First-principles data

SnGeHfO6 [No. 149] by HSE06 (remark: without LO-TO splitting) => highest optical phonon frequency at Γ 737 cm-1
KLiSnS2 [No. 12], at 1 gigapascals by HSE06 => lowest zone-centre optic mode frequency (negative when imaginary) 32.75 cm-1
TmNi4In [No. 216] by r2SCAN => interband part of Im ε(ω) at a photon energy of 0.5 eV 121, interband part of Im ε(ω) at a photon energy of 0.75 eV 57, interband part of Im ε(ω) at a photon energy of 1 eV 53, interband part of Im ε(ω) at a photon energy of 1.25 eV 37, interband part of Im ε(ω) at a photon energy of 1.5 eV 29, interband part of Im ε(ω) at a photon energy of 2 eV 11
Ca2Bi2Se5 [No. 164] by HSE06 + spin-orbit coupling => ratio of electrical conductivity to relaxation time at 600 K without doping 0.0022 ×10¹⁸ per Ω m s, ratio of electrical conductivity to relaxation time at 900 K without doping 0.038 ×10¹⁸ per Ω m s
Ti4ZnSbN2 [P-6m2] by r2SCAN => calculated SOC-corrected band gap 0.00 eV
CePuCl5 [P21/m] by r2SCAN+rVV10 => magnetic polarization J 0.43 T
titanium(IV) carbonate [No. 14], hole transport by HSE06 + spin-orbit coupling => maximum S²σ/τ at room temperature 16 ×10¹⁰ W/(m K² s), maximum S²σ/τ at 600 K 26 ×10¹⁰ W/(m K² s)
Fe6RhIr5 [No. 65] by r2SCAN => shortest Fe–Ir distance 2.58 angstrom, shortest Fe–Rh distance 2.59 angstrom
MnGa2O4 [Fd-3m] by r2SCAN+U => one-dimensional rms displacement of Mn atoms at 0 K 0.041 angstrom, one-dimensional rms displacement of Ga atoms at 0 K 0.036 angstrom, one-dimensional rms displacement of O atoms at 0 K 0.052 angstrom
LiScSn2O6 [No. 146] by SevenNet-0+D3(BJ) (machine-learned potential) => G_VRH 65.39 GPa, Young's modulus (Voigt–Reuss–Hill average) 168.9 GPa, single-crystal elastic constant C11 231.0 GPa, single-crystal elastic constant C12 102.9 GPa, single-crystal elastic constant C13 89.98 GPa, single-crystal elastic constant C33 194.6 GPa
NaFe2BiO6 [R3], neutral Bi vacancy, 40-atom cell, from the pure elements by SOGGA (remark: doubtful: it includes the strain energy of another functional's geometry) => E_form 4.4 eV
BaAu2SnS4 (011) surface [No. 20], AuS2-terminated, with 2 S beneath, from the bulk band edges by HSE06 => E_vac − E_VBM 5.7 eV
VNi6In [No. 123] by r2SCAN => ΔHf -0.2 eV per atom
ZnNbF6 [No. 149] by SevenNet-l3i5 (machine-learned potential) => average volume per atom 14 Å³/atom
Cd12Ge17B8O58 [No. 81] by BEEF-vdW => ΔHf -1.7 eV per atom
barium orthothiophosphate [No. 166] by HSE06 => calculated lowest direct bandgap 2.70 eV, calculated SOC-corrected band gap 2.68 eV
Ag2GaBO4 [I-4], Be on B's site by r2SCAN with HSE06 band edges (remark: further charges may be stable) => ε(0/−) − Ev 1.21 eV, Ec − ε(0/−) 0.87 eV
Ti5Se4 [No. 87], point defect Ce(Ti) (12-fold site), substituted fraction x = 1/15 by HSE06 => substitution energy E_sub 1.5 eV
Cu3Mn4O12 [No. 204] by r2SCAN+U => calculated electronic band gap 0.0 eV
KBS2O8 [No. 130] by r2SCAN => O 2p orbital occupancy per atom 4.8, occupied O 2p band center relative to the valence band maximum -2.88 eV
PbZrO3(001) (Pbam) on a Ba2MgWO6(100) (Fm-3m) substrate by r2SCAN+rVV10 with HSE06 band edges => VBO (PbZrO3 relative to Ba2MgWO6) 1.10 eV, CBO (PbZrO3 relative to Ba2MgWO6) 0.343 eV
Ti4CoPd [No. 123] by r2SCAN => magnetic polarization J 0.073 T, spin polarization at EF 5 %
AuGaS2 [Cc] by r2SCAN => occupied S 3p band center relative to the valence band maximum -3.64 eV
NdEr3S6 [No. 11] by r2SCAN (remark: 4f levels left out) => rate of change of the band gap with pressure -36.9 meV/GPa, calculated bandgap volume deformation potential αV 2.93 eV, calculated aV (lowest direct gap) 2.93 eV, incompressibility K 79.5 GPa